Simulation summary

Task: estimate the r2SCAN meta-GGA result for cubic AuCuMnZn in F-43m.
Answer: logarithmic volume derivative of the magnetic moment 0.40 and hydrostatic bulk modulus 122 GPa

Q: What does r2SCAN meta-GGA give for orthorhombic S4Sc5Se in Immm?
A: The C_abs/V of a small sphere in water (400–700 nm) is 54 μm²/μm³ and the C_abs/V of a small sphere in water (700–1350 nm) is 4.4 μm²/μm³.

Q: What does PBEsol+DMFT at 600 K with a fixed double counting, paramagnetic give for orthorhombic SiW2 in Fddd?
A: The energy gap from paramagnetic DMFT is 0.0 eV, the DMFT mass enhancement is 1.09, the Sommerfeld coefficient γ per formula unit from DMFT is 3.3 mJ/(mol K²), the instantaneous on-site magnetic moment m_inst (DMFT) is 1.723 μ_B and the long-time μ_loc (DMFT) is 0.10 μ_B.

Q: What does r2SCAN meta-GGA give for orthorhombic AlMg14Zr in Amm2?
A: The principal EFG component Vzz at the Zr site is 2.70 ×10²¹ V/m², the Zr quadrupolar asymmetry parameter ηQ is 0.41, the magnitude of CQ(Zr) is 11.5 MHz, the highest-frequency Zr NQR line is 3.35 MHz, the principal EFG component Vzz at the Al site is -2.88 ×10²¹ V/m² and the Al quadrupolar asymmetry parameter ηQ is 0.05.

Q: What does r2SCAN meta-GGA give for rhombohedral Cu2IrPt in R-3m?
A: The ρλ along the worst axis is 11.7 ×10⁻¹⁶ Ω m² and the transport spin polarization is 15 %.

Q: What does r2SCAN meta-GGA give for rhombohedral Al12Mg16Zr in R3m?
A: The elastic stiffness C11 is 91.7 GPa, the elastic stiffness C12 is 38.4 GPa, the elastic stiffness C13 is 41.2 GPa, the elastic stiffness C33 is 100 GPa, the elastic stiffness C44 is 36.4 GPa and the elastic stiffness C14 is -7.0 GPa.

Q: What does r2SCAN shifted to the HSE06 gap give for monoclinic LiCm(CN2)2 in P2_1/m?
A: The refractive index in the long-wavelength limit is 2.08, the electronic dielectric constant is 4.34, the index of refraction at 589 nm is 2.14, the long-wavelength Δn is 0.436, the optical birefringence at 589 nm is 0.478 and the Abbe number is 26.

Q: What does TM give for trigonal S3Se2TeZr3 in P3m1 (-1.6% biaxial strain in the (0001) plane)?
A: The theoretical energy gap is 0.00 eV.